DFT results

Calculations on Zr4InGeN2 [P-6m2, #187] with MACE-MPA-0 (machine-learned potential) yield a volume of the conventional unit cell of 133.8 Å³, a number of atoms in the cell of 8 and a volume per atom of 16.73 Å³.

Calculations on Cs2TaNiS4 [Fddd, #70] with r2SCAN+rVV10 yield a volume of the conventional unit cell (64 atoms) of 1891 Å³.

With PET-OMat-S (machine-learned potential), we obtain for NbSiAs [P4/nmm, #129] a volume of the conventional unit cell (Z = 2) of 98.59 Å³ and a volume per atom of 16.43 Å³.

With r2SCAN+rVV10, we obtain for V2O5 [C2/m, #12] a volume of the conventional unit cell (14 atoms) of 172.8 Å³.

With r²SCAN, we obtain for Cs3PrN2 [Ibam, #72] a volume of the conventional unit cell of 717.6 Å³ and a number of atoms in the cell of 24.

With GGA-PBEsol, we obtain for Ni2P [Pnma] a volume of the conventional unit cell of 130.0 Å³ and a number of formula units Z of 4.

With r²SCAN, we obtain for Sr(OH)2 [Pnma, #62] a volume of the conventional unit cell (Z = 4) of 232.4 Å³ and a volume per atom of 11.62 Å³.

Calculations on CaB2O4 [Cccm, #66] with B3LYP yield a volume of the conventional unit cell (28 atoms) of 276.9 Å³.

Calculations on AgP2O6 [Pmc21, #26] with r²SCAN yield a volume of the conventional unit cell of 323.6 Å³ and a number of formula units Z of 2.

With GGA-PBE, we obtain for Ni3CuAl4 [Im-3m, #229] a volume of the conventional unit cell (Z = 2) of 197.8 Å³.

Calculations on ZnSiH6 [Imma] with PET-OMat-S (machine-learned potential) yield a volume of the conventional unit cell (Z = 4) of 385.8 Å³ and a volume per atom of 12.06 Å³.

Calculations on RbAu3Si [R3m, #160] with r2SCAN+SOC yield a volume of the conventional unit cell (hexagonal axes) of 348.6 Å³ and a number of formula units Z of 3.

With GGA-PBEsol, we obtain for LaCoIr [Imma] a volume of the conventional unit cell of 203.5 Å³ and a number of formula units Z of 4.

With PET-MAD-S 1.6 (machine-learned potential), we obtain for ZrTi2N3 [I4/mmm] a volume of the conventional unit cell of 126.7 Å³ and a number of atoms in the cell of 12.

With GGA-PBEsol, we obtain for HfZrCN [P4/mmm, #123] a volume of the conventional unit cell of 48.18 Å³ and a number of atoms in the cell of 4.

Calculations on Bi2Ir2O7 [P21, #4] with r²SCAN yield a volume of the conventional unit cell of 556.6 Å³ and a number of formula units Z of 4.

Calculations on NiCuP2 [P-3m1, #164] with r²SCAN yield a volume of the conventional unit cell of 53.11 Å³ and a number of atoms in the cell of 4.

With r²SCAN, we obtain for CaMgSe2 [Amm2, #38] a volume of the conventional unit cell of 675.9 Å³, a number of atoms in the cell of 24 and a volume per atom of 28.16 Å³.

With EAM (force field), we obtain for FeCoPt [P3m1, #156] a volume of the conventional unit cell of 36.89 Å³ and a number of formula units Z of 1.

Calculations on In3GaSb4 [P-43m] with GGA-PBEsol yield a volume of the conventional unit cell of 264.8 Å³, a number of formula units Z of 1 and a volume per atom of 33.10 Å³.

With r²SCAN, we obtain for MoNiIrSi2 [P-1, #2] a volume of the conventional unit cell of 1066 Å³ and a number of formula units Z of 16.

Calculations on Ru3SiGe4 [P3m1, #156] with r²SCAN yield a volume of the conventional unit cell (Z = 1) of 141.4 Å³.

With r2SCAN+rVV10, we obtain for C4H5BrClN3 [P-1, #2] a volume of the conventional unit cell of 325.8 Å³ and a number of formula units Z of 2.

With MACE-MPA-0 (machine-learned potential), we obtain for Ba4YSbSe8 [Cmmm] a volume of the conventional unit cell (28 atoms) of 979.7 Å³.